Task: estimate the OFR2 result for CdAlPS in R3m.
Answer: cell volume (hexagonal axes, 12 atoms) 266.8 Å³

Q: What does DFT-PBEsol give for CoNi2Si6 in P-3m1?
A: The cell volume (Z = 1) is 114.6 Å³.

Q: What does r²SCAN+rVV10 give for La2ThSnSe3 in Cc?
A: The volume of the conventional unit cell (28 atoms) is 768.9 Å³.

Q: What does hybrid DFT (HSE06) give for Sr2LaRuO6 in P-1 (remark: not the ground state)?
A: The cell volume V is 146.2 Å³ and the number of atoms in the cell is 10.

Q: What does r²SCAN+rVV10 give for beta-PdBi2?
A: The conventional cell volume (Z = 2) is 147.7 Å³.

Task: estimate the DFT (r2SCAN) result for PmMg in Pm-3m.
Answer: unit-cell volume 57.96 Å³ and number of formula units Z 1

Task: estimate the DFT-PBEsol result for zinc-blende ZnSe in F-43m.
Answer: cell volume V (Z = 4) 179.2 Å³ and volume per atom 22.40 Å³

Task: estimate the DFT (r2SCAN) result for Li5Cu(PO4)2 in Pm.
Answer: unit cell volume (16 atoms) 157.6 Å³

Task: estimate the DFT (r2SCAN) result for Ti9O17 in C2/m.
Answer: unit cell volume (Z = 2) 582.9 Å³

Task: estimate the MACE-MPA-0 (machine-learned potential) result for ordered HgSnSe0.5Te1.5 in C2/m.
Answer: cell volume V (16 atoms) 475.2 Å³ and volume per atom 29.70 Å³

Q: What does MACE-MPA-0+D3(BJ) (machine-learned potential) give for GeS2 in Ibam?
A: The unit cell volume is 303.2 Å³ and the number of atoms in the cell is 12.

Task: estimate the PET-MAD-S 1.6 (machine-learned potential) result for Cs2As2TeSSe4 in P1.
Answer: unit-cell volume 345.3 Å³, number of formula units Z 1 and volume per atom 34.53 Å³